r²SCAN predicts that Sc5GeTe4 [I4/m] has a percent change in lattice parameter a per 1% change in volume of 0.36 and a percent c-axis strain at 1% volumetric strain of 0.28.
LAK predicts that GaBr2 (gallium bromide) [No. 12] has a strong optical absorption onset E_onset at 10 μm⁻¹ of 3.581 eV, a spectral reflectance at 589 nm of 12.69 %, a RI at 589 nm of 2.107, an extinction coefficient at 589 nm of 0.000, a RI at 193 nm of 2.054 and an extinction coefficient at 193 nm of 0.946.
r²SCAN gives AlCuSe4Si [No. 82] an electron eff. mass (ab plane) of 1.3 m0 and an electron effective mass along [001] of 0.60 m0.
r²SCAN predicts that the (11-20) surface of ZrFe6Ge6 [P6/mmm] has a surface energy of 1.57 J m⁻².
r2SCAN+U gives PbZnCoF6 (lead zinc cobalt fluoride) [No. 163] an effective hole mass parallel to the ab plane of 4.8 m0 and a hole eff. mass (c direction) of 4.0 m0.
r2SCAN+rVV10 with HSE06 band edges gives Li on the Mg site in AsMgPSn [No. 24] an E(0/−1) - E_VBM of 0.04 eV and an E_CBM - E(0/−1) of 1.67 eV.
GW (G0W0@r2SCAN) predicts that CaO3 (calcium oxide) [No. 41] has a calculated smallest direct band-gap energy E_g,dir of 6.03 eV, a quasi-particle pole strength at the valence band top of 0.78 and a CBM quasiparticle weight Z of 0.81.
r²SCAN gives BaMnS3 (barium manganese sulfide) [No. 62] a mean local plus induced spin moment per Mn atom of 2.9 Bohr magnetons.
DFT-LDA predicts that Ti2CdCl4 (titanium cadmium chloride) [No. 12] (pressure: 2 GPa) has a lowest q = 0 optical phonon frequency ν_opt (minus sign if imaginary) of 15.49 cm-1.
r2SCAN+D3(BJ) gives PtSe3TeV [No. 6] a cell volume per atom of 22.2 Å3/atom.
r2SCAN+rVV10 predicts that a (311) slab of intermetallic YPtAuCd [No. 216] has a surface energy of 1.42 J m⁻².
r²SCAN predicts that NbV3Ga2C2 (niobium vanadium gallium carbide) [No. 156] has a 4p-projected electron count per Ga site in the occupied bands of 2.2, a centre of gravity of the occupied Ga 4p states with respect to the Fermi energy of -3.32 eV, a 2p-projected electron count per C site in the occupied bands of 3.2 and a centre of gravity of the occupied C 2p states with respect to the Fermi energy of -4.65 eV.
r2SCAN+rVV10 predicts that intermetallic Ba2Rh3AgBi4 [No. 115] has a 5p-projected electron count per Ba site in the occupied bands of 6.0, a centre of gravity of the occupied Ba 5p states with respect to the Fermi energy of -13.57 eV, a 4d-projected electron count per Rh site in the occupied bands of 8.6, a centre of gravity of the occupied Rh 4d states with respect to the Fermi energy of -1.94 eV, a 4d-projected electron count per Ag site in the occupied bands of 9.8 and a centre of gravity of the occupied Ag 4d states with respect to the Fermi energy of -5.19 eV.
r2SCAN shifted to the HSE06 gap gives AsO6SbZn [No. 163] a threshold energy for direct absorption of 1 per micrometer of 4.04 eV, a calculated absorption threshold measured from the band-gap energy of 0.21 eV, a threshold energy for direct absorption of 10 per micrometer of 5.62 eV, a direct optical absorption coefficient α at λ = 589 nm of 0.00 per μm and an ideal PCE at 0.5 μm absorber thickness (direct transitions only) of 0.0 %.
r2SCAN+U predicts that a (21-1) slab of Lu7BiMo4O24 (lutetium bismuth molybdenum oxide) [No. 1] has a surface energy of 0.89 J m⁻².
r2SCAN with spin–orbit coupling gives electrons in CaF2 (calcium fluoride) [No. 62] a thermopower S with 1e+18 carriers/cm³ at 300 K of -446 μV K⁻¹, a thermopower S with 1e+19 carriers/cm³ at 300 K of -258 μV K⁻¹, a thermopower S with 1e+20 carriers/cm³ at 300 K of -128 μV K⁻¹ and a thermopower S with 1e+21 carriers/cm³ at 300 K of -46 μV K⁻¹.
r²SCAN predicts that ThTc2Si2 (thorium technetium silicide) [No. 139] has a bulk resistivity times mean free path along the axis where the product is largest of 12.9 ×10⁻¹⁶ Ω m².
r2SCAN+rVV10 gives rhombohedral Ca2AsI(10-14) covered by cubic NaF(100) a work of separation per unit area of 0.530 J m⁻², a shortest nearest-neighbour distance across the interface of 2.33 Å and an interface dipole potential of -1.79 eV.
r²SCAN predicts that Li2PaIrO6 [R-3] has an electron DOS effective mass of 9.4 m0, a CB effective density of states at 300 K of 7.3e+20 cm^-3, an energy of the next same-spin conduction band above the lowest conduction band of 0.01 eV, a hole effective mass of 3.3 m0, a valence band DOS mass of 4.9 m0 and a hole effective density of states (Nv) at 300 K of 2.7e+20 cm^-3.
r²SCAN predicts that CaRhSb [Pnma] has a Re(ε) at 633 nm of 0.64 and an imaginary part of the dielectric constant at a wavelength of 633 nm of 6.8.
r²SCAN predicts that intermetallic MoNi3 [No. 59] has a λ_ep of 0.32, a share of the total EPC constant due to the three lowest-frequency phonon branches of 18 %, a SC transition temperature (Tc) of 0.00 K, a superconducting critical temperature T_c (anisotropic calculation) of 0.00 K, an electronic heat capacity coefficient renormalised by electron-phonon coupling of 10 mJ/(K² mol of formula units) and a Fermi-level density of states g(E_F) summed over spin of 0.81 per eV per atom.
r²SCAN predicts that intermetallic CoCuAl2 [No. 123] (remark: without LO-TO splitting) has a highest optical phonon frequency at Γ of 396 cm-1.
r2SCAN+rVV10 shifted to the HSE06 gap gives Rb2Zn3Se4 (rubidium zinc selenide) [No. 72] a long-wavelength limit of the optical refractive index n_∞ of 2.24, an electronic contribution to the dielectric constant of 5.01, a RI at 589 nm of 2.35, a long-wavelength Δn of 0.049, a refractive-index anisotropy at 589 nm of 0.059 and an Abbe's number of 15.
r²SCAN predicts that intermetallic Mg6AgIn5 [No. 65] has an unscreened free-electron (Drude) plasma energy of 7.94 eV, a minimum Drude plasma frequency over polarization directions of 7.65 eV, a first (lowest) plasmon energy of 11.35 eV, a Q_LSP (−ε′/ε″) at 633 nm of 0.85, a solar-weighted absorptance of an optically thick sample of 17 % and a luminous transmittance T_lum for a 10 nm thin film of 13 %.
r²SCAN gives intermetallic Sc4HfPd5 [No. 123] an imaginary part of the interband dielectric function at 3 eV of 4.2 and an imaginary part of the interband dielectric function at 5 eV of 14.
r2SCAN+U gives CaMnSnO4 (calcium manganese tin oxide) [No. 62] a magnetic moment of 0.00 Bohr magnetons per atom.
r²SCAN gives intermetallic BaAg2Ga2 [No. 139] an elastic tensor component C11 of 103 GPa, an elastic tensor component C12 of 18.9 GPa, an elastic tensor component C13 of 44.3 GPa, an elastic tensor component C33 of 83.7 GPa, an elastic tensor component C44 of 21.4 GPa and an elastic tensor component C66 of 11.2 GPa.
r²SCAN predicts that SrPt2Ge2 (strontium platinum germanide) [No. 129] has a percent change in lattice parameter a per 1% change in volume of 0.38 and a percent c-axis strain at 1% volumetric strain of 0.24.
HSE gives Li3O4P [No. 215] a strong optical absorption onset E_onset at 10 μm⁻¹ of 8.852 eV, a spectral reflectance at 589 nm of 4.484 %, a RI at 589 nm of 1.537, an extinction coefficient at 589 nm of 0.000, a RI at 193 nm of 1.646 and an extinction coefficient at 193 nm of 0.000. Experimentally, Li3O4P (phase not stated) has a refractive index of 1.555 (at 589 nm, middle principal value).
HSE06 with spin–orbit coupling predicts that holes in MoO6Te [No. 148] has a thermopower S with 1e+18 carriers/cm³ at 600 K of 811 μV K⁻¹, a thermopower S with 1e+19 carriers/cm³ at 600 K of 613 μV K⁻¹, a thermopower S with 1e+20 carriers/cm³ at 600 K of 415 μV K⁻¹ and a thermopower S with 1e+21 carriers/cm³ at 600 K of 219 μV K⁻¹.
r2SCAN+rVV10 gives C10H16N6NiO6 [No. 14] a 2p-projected electron count per N site in the occupied bands of 3.5, a barycentre of the filled part of the N 2p band referenced to the valence band edge E_v of -5.24 eV, a 1s-projected electron count per H site in the occupied bands of 0.6 and a barycentre of the filled part of the H 1s band referenced to the valence band edge E_v of -6.17 eV.
vdW-DF3-opt1 predicts that intermetallic MgZr [No. 129] has an electronic DOS in a window of about ±0.2 eV centered on the Fermi energy of 0.756 states/eV per atom and a mean Fermi velocity ⟨v_F⟩ of 3.406 10⁵ m/s.